Calculated properties

r²SCAN gives PtCd (space group P4/mmm) a conventional cell volume (2 atoms) of 34.02 Å³.